{"compound": "niobium nickel boride (Nb3Ni20B6)", "space_group": "Fm-3m", "method": "r²SCAN", "450 nm reflectance [%]": 56, "550 nm reflectance [%]": 57, "633 nm reflectance [%]": 63, "650 nm reflectance [%]": 63}
{"compound": "C1 Si9", "space_group": "R3m", "method": "HSE06", "density of states within about 0.2 eV of the Fermi energy [states/eV per atom]": 0.017}
{"compound": "Ba1 N2 Si1", "space_group": "I-42d", "method": "PBEsol", "m_e* [m₀]": 1.13}
{"compound": "cubic K2S(110)/orthorhombic Rb2PtS2(001) interface", "method": "r2SCAN+rVV10", "work of separation W_sep [J m-2]": 0.460, "shortest interfacial contact distance [Å]": 3.09, "interface dipole (ID) [eV]": 0.802}
{"compound": "NiCu5Zn2 intermetallic", "space_group": "Pbam", "method": "r²SCAN", "average Bader charge of Ni [e]": -0.18, "average Bader charge of Cu [e]": -0.07, "average Bader charge of Zn [e]": 0.25}
{"compound": "Zn2AlSbS2", "space_group": "Cmc21", "system": "carriers: electrons", "method": "PBEsol, with the gap widened to HSE06's", "electronic dielectric constant with a scissor shift to the HSE06 band gap": 6.8, "ε_static (E_g widened to the HSE06 value)": 10.1}
{"compound": "C12H23N2P", "space_group": "Cmc2_1", "method": "r2SCAN+rVV10", "occupation n_2p per N atom": 3.8, "nitrogen 2p band centre (filled states only, valence band top at zero) [eV]": -4.35}
{"compound": "potassium thallium indium bromide (KTl2InBr6)", "space_group": "R-3", "method": "r2SCAN+rVV10", "V_zz(K) [×10²¹ V/m²]": 1.25, "quadrupole asymmetry parameter for potassium": 0.00, "absolute value of the nuclear quadrupole coupling constant of potassium [MHz]": 1.82, "position of the highest-frequency peak in the potassium NQR spectrum [MHz]": 0.912, "V_zz(Tl) [×10²¹ V/m²]": 3.45, "quadrupole asymmetry parameter for thallium": 0.00}
{"compound": "Ir2RhSe8", "space_group": "P-1", "method": "PET-OMAD-S (machine-learned potential)", "bulk modulus B [GPa]": 83}
{"compound": "Cl1 Cr1 S1", "system": "freestanding sheet, double layer, interlayer rotation 180°, Cl–Cl eclipsed across the interface", "method": "LDA", "remark": "doubtful", "E_vac − E_CBM [eV]": 5.66}
{"compound": "B1 N1 Nb2", "space_group": "Cmcm", "method": "r²SCAN", "rigidity modulus [GPa]": 187, "tensile modulus [GPa]": 465, "Poisson's ratio (μ)": 0.24, "ρ_calc [g/cc]": 7.92, "bulk modulus [GPa]": 299, "A_U": 0.18, "expt.": "density = 7.85 g/cm³ (orthorhombic, powder, X-ray density, nitrogen-deficient B1 N1 Nb2(1-x), X-ray diffraction)"}
{"compound": "titanium nickel palladium germanide (Ti3NiPd2Ge3)", "space_group": "Amm2", "system": "[100] axis strained uniaxially by +4.5%", "method": "MACE-MPA-0 (machine-learned potential)", "lowest zone-center optical phonon frequency (negative if imaginary) [1/cm]": 81.04}
{"compound": "V2CoNi6 intermetallic", "space_group": "Fmmm", "method": "r²SCAN", "occupation n_3d per V atom": 3.9, "centre of gravity of the occupied V 3d states with respect to the Fermi energy [eV]": -2.66, "occupation n_3d per Co atom": 7.8, "centre of gravity of the occupied Co 3d states with respect to the Fermi energy [eV]": -2.67, "occupation n_3d per Ni atom": 8.8, "centre of gravity of the occupied Ni 3d states with respect to the Fermi energy [eV]": -2.24}
{"compound": "barium gadolinium silver selenide (BaGdAgSe3)", "space_group": "Cmcm", "method": "HSE06", "computed direct gap E_g^dir [eV]": 2.38}
{"compound": "Rb2BaCeS4", "space_group": "Imma", "method": "r2SCAN+rVV10", "average QTAIM atomic volume of Rb [Å³]": 28.7, "average QTAIM atomic volume of Ba [Å³]": 27.5, "average QTAIM atomic volume of Ce [Å³]": 19.4, "average QTAIM atomic volume of S [Å³]": 35.6}
{"compound": "La3Ir2Ga4", "space_group": "C2/m", "method": "r²SCAN", "Im ε_inter at ħω = 3 eV": 13, "Im ε_inter at ħω = 5 eV": 8.3}
{"compound": "V2P", "space_group": "P-62m", "method": "r²SCAN", "C11 [GPa]": 372, "C12 [GPa]": 185, "C13 [GPa]": 140, "C33 [GPa]": 328, "C44 [GPa]": 125}
{"compound": "Ag2 Se1 Sr1 Te1", "space_group": "P3m1", "system": "biaxially strained by +3% in the (10-10) plane, cell otherwise fixed", "method": "DD-PBE0", "computed E_g [eV]": 0.99}
{"compound": "zinc-blende BN", "system": "S–H complex (S_{N}–H_{i})", "method": "HSE06", "binding energy (positive = bound) for E_F = E_v + E_g/2 [eV]": -0.49, "binding energy (positive = bound) for n-type limit, E_F = E_c [eV]": 1.60, "binding energy (positive = bound) for neutral pair from neutral constituents [eV]": 3.43}
{"compound": "ordered CdSe0.5S0.5", "space_group": "P3m1", "system": "holes", "method": "HSE06 + spin-orbit coupling", "peak thermoelectric power factor per relaxation time at 300 K [×10¹⁰ W/(m K² s)]": 5.3, "peak thermoelectric power factor per relaxation time at 600 K [×10¹⁰ W/(m K² s)]": 17, "peak thermoelectric power factor per relaxation time at 900 K [×10¹⁰ W/(m K² s)]": 33}
{"compound": "V5W4Pd intermetallic", "space_group": "P4/mmm", "method": "r²SCAN", "bulk modulus B [GPa]": 236}
{"compound": "aluminum tantalum oxide (Al28Ta3O45)", "space_group": "P321", "method": "r²SCAN", "V/N [Å³ per atom]": 8.8}
{"compound": "thallium scandium neptunium sulfide (Tl2ScNpS4)", "space_group": "P2/m", "method": "r2SCAN+rVV10", "energy offset ΔE to the next same-spin valence band [eV]": 0.43}
{"compound": "Fe1 O1 S1 Sn1", "space_group": "P4/nmm", "method": "r²SCAN", "rigidity modulus [GPa]": 35.5, "tensile modulus [GPa]": 89.1, "Poisson's ratio (μ)": 0.26, "ρ_calc [g/cc]": 5.29, "bulk modulus [GPa]": 42.7, "A_U": 3.3}
{"compound": "Ag2 S2 Sn1 Te2 Zn1", "space_group": "Fmm2", "method": "r2SCAN + spin-orbit coupling", "remark": "The undoped crystal's own electrons and holes change the coefficient by 10 μV/K or more up to 10²⁰ per cm³ at 300 K, up to 10²⁰ at 600 K and up to 10²⁰ at 900 K, and the second set's often at heavier doping and lower temperature too. Those values hang on the overlap, and on giving electrons and holes the same relaxation time. r2SCAN can close a real gap. HSE06 gives these bands a gap of 0.24 eV", "intrinsic Seebeck coefficient along the c axis at 300 K [uV/K]": -84, "intrinsic Seebeck coefficient along the c axis at 600 K [uV/K]": -116, "intrinsic Seebeck coefficient along the c axis at 900 K [uV/K]": -113}
{"compound": "C4H4O2N2", "space_group": "P2_1/c", "method": "r2SCAN+rVV10", "m_e* at 11° from the ab-plane normal [m₀]": 1.1, "electron effective mass in a direction tilted 11 degrees from the a axis [m₀]": 3.4, "electron m* (∥ b) [m₀]": 31}
{"compound": "copper telluride (Cu2Te)", "space_group": "P4/nmm", "method": "r2SCAN+D3(BJ)", "formation energy per atom [eV per atom]": 0.05, "expt.": "Cu2Te (hexagonal, P6/mmm): formation enthalpy = -41.8 kJ/mol, or -0.144 eV/atom (298 K)"}
{"compound": "cesium calcium bismuth iodide (CsCaBiI6)", "space_group": "P312", "method": "r2SCAN+rVV10", "V/N [Å³ per atom]": 49.7}
{"compound": "cadmium phosphide (CdP2)", "space_group": "I4_122", "system": "N-for-P substitution (N_{P}), growth conditions giving the lowest defect formation energy", "method": "r2SCAN with HSE06 band edges", "defect formation energy E^f for a mid-gap Fermi level [eV]": 1.85}
{"compound": "C18H16B2F8N4", "space_group": "P-1", "method": "r2SCAN+rVV10", "V_zz(B) [×10²¹ V/m²]": -0.167, "quadrupole asymmetry parameter for boron": 0.73, "absolute value of the nuclear quadrupole coupling constant of boron [MHz]": 0.164, "position of the highest-frequency peak in the boron NQR spectrum [MHz]": 0.089}
{"compound": "silver magnesium cadmium telluride (Ag2Mg2CdTe4)", "space_group": "P-3m1", "method": "r2SCAN+rVV10", "formation energy per atom [eV per atom]": -0.53}
{"compound": "MgPd2 intermetallic", "space_group": "Pnma", "method": "r²SCAN", "partial DOS of Pd 4d states at E_F per eV and Pd atom": 0.14}